DFT results

We ran DFT (r2SCAN) on tetragonal V5MoAl2 (I4/mmm, No. 139) and found that its magnetic moment per atom is 0.00 Bohr magnetons per atom.
When cubic BaGd2O4 (Fd-3m, No. 227) is calculated with DFT (r2SCAN), the B0 is 107 GPa.
We ran DFT (r2SCAN) on triclinic Cu2HfO4 (P-1, No. 2) and found that its volume is 10.9 Å³ per atom.
When monoclinic C10H10N4O2 (C2/c, No. 15) is calculated with r2SCAN+rVV10, the ⟨V_Bader⟩(C) is 8.7 Å^3, the ⟨V_Bader⟩(H) is 5.5 Å^3, the ⟨V_Bader⟩(O) is 17.4 Å^3 and the ⟨V_Bader⟩(N) is 12.8 Å^3.
When orthorhombic NbRu4Ga3 (Pmmm, No. 47) is calculated with DFT (r2SCAN), the Im ε_inter at ħω = 3 eV is 23 and the Im ε_inter at ħω = 5 eV is 11.
When the (111) surface of orthorhombic Ru3Al2B2 (Cmmm, No. 65) (B termination above Ru) is calculated with DFT (r2SCAN), the out-of-plane displacement of outer boron atoms (positive away from the slab centre) is -0.10 Å.
When Fe8Cu (I4/mmm) is calculated with DFT (r2SCAN), the Fe–Fe nearest-neighbor distance is 2.46 Å and the Fe–Cu nearest-neighbor distance is 2.50 Å.
When BaZnMoF7 (P21/c) is calculated with r2SCAN+U, the Ba 5p orbital occupancy per atom is 6.0, the occupied Ba 5p band center relative to the valence band maximum is -10.95 eV, the Zn 3d orbital occupancy per atom is 10, the occupied Zn 3d band center relative to the valence band maximum is -4.50 eV, the Mo 4d orbital occupancy per atom is 3.8 and the occupied Mo 4d band center relative to the valence band maximum is -2.30 eV.
When tetragonal LaSnGe2 (P4/mmm, No. 123) is calculated with DFT (r2SCAN), the principal component of the electric field gradient at the germanium site is 13.0 ×10²¹ V/m², the ηQ(Ge) is 0.12, the magnitude of the Ge quadrupole coupling constant is 61.6 MHz and the highest NQR transition frequency for Ge is 10.3 MHz.
We ran the study of adsorption in HSE06 (starting from r2SCAN+rVV10's structures) on the (110) surface of ZnInGaS4 (I-4) and found that its energy of hydrogen adsorption with the Heyd–Scuseria–Ernzerhof (HSE06) functional is 0.41 eV.
We ran DFT (LDA) on Ba3RuO6 (C2/m) (remark: doubtful: the smearing may have much effect on the result) and found that its spin polarisation of the electronic states near the Fermi level is 73.82 % and its maximum atom-resolved spin moment is 1.030 μ_B.
When Va_{Mg} in triclinic MgGe2O5 (P-1, No. 2) is calculated with r2SCAN with HSE06 band edges, the transition level ε(2−/−) measured from the VBM is 2.07 eV and the transition level ε(2−/−) measured down from the CBM is 2.59 eV.
We ran DFT (r2SCAN) on RbEuTe2O8 (C2/c) and found that its Rb 4p orbital occupancy per atom is 6.0, its occupied Rb 4p band center relative to the valence band maximum is -8.25 eV, its Eu 5d orbital occupancy per atom is 1.2, its occupied Eu 5d band center relative to the valence band maximum is -3.05 eV, its Eu 4f orbital occupancy per atom is 6.2 and its occupied Eu 4f band center relative to the valence band maximum is -0.91 eV.
We ran DFT (r2SCAN) on rhombohedral Sc2InS (R3m, No. 160) and found that its Im ε_inter at ħω = 3 eV is 8.9 and its Im ε_inter at ħω = 5 eV is 7.1.
When tetragonal CuAgCdGeTe4 (I-4, No. 82) is calculated with hybrid DFT (HSE06), the ΔEf is -0.29 eV atom⁻¹.
When monoclinic LiEuLuSe3 (C2/m, No. 12) is calculated with DFT (r2SCAN), the Bader partial charge averaged over Li sites is 0.89 e, the Bader partial charge averaged over Eu sites is 1.48 e, the Bader partial charge averaged over Lu sites is 1.91 e and the Bader partial charge averaged over Se sites is -1.43 e.